Computed values

AlCu2GaS2Se2 [C2, monoclinic] / r2SCAN / cell volume: 320.5 Å³ / number of formula units Z: 2
Th2AuSb3 [P-4m2] / r2SCAN / cell volume: 171.1 Å³ / number of atoms in the cell: 6
CoCu3Sn4 [P-3m1, trigonal] / PBEsol / cell volume: 141.8 Å³ / number of formula units Z: 1
AgCu2Cl4 [I-4] / GFN1-xTB (tight binding) / cell volume: 374.6 Å³ / number of atoms in the cell: 14
Cd3S2Se2Zn [Cm, monoclinic] / PBEsol / cell volume: 399.4 Å³ / number of formula units Z: 2
AsH [Cm, monoclinic] / rev-vdW-DF2 (remark: doubtful) / cell volume (Z = 4): 131.5 Å³ / volume per atom: 16.43 Å³
Y2O3 [C2/m] / r2SCAN / cell volume (Z = 2): 135.3 Å³
Ga3MnRh4 [Pmmm, orthorhombic] / r2SCAN / cell volume: 109.0 Å³ / number of formula units Z: 1 / volume per atom: 13.63 Å³
PdRb2Te2 [Immm, orthorhombic] / LDA / cell volume (10 atoms): 323.9 Å³
PtS4Se2Te2Ti3 [P1, triclinic] / r²SCAN+D3(BJ) / cell volume (Z = 1): 262.9 Å³
Zn2ZrO4 [P4322] / r2SCAN / cell volume (Z = 4): 331.0 Å³ / volume per atom: 11.82 Å³
C14 Laves phase MgZn2 / PBEsol / cell volume (Z = 4): 190.4 Å³
Bi2NbO8Ta [Pm, monoclinic] / PBEsol / cell volume (12 atoms): 167.0 Å³
Br6CdTl2Zn [P1, triclinic] / r²SCAN+rVV10 / cell volume (10 atoms): 317.2 Å³
RaSr3 [P63/mmc, hexagonal] / r2SCAN / cell volume (8 atoms): 488.8 Å³
BaO6SrTi2 [Amm2, orthorhombic] / PBE / cell volume (20 atoms): 256.7 Å³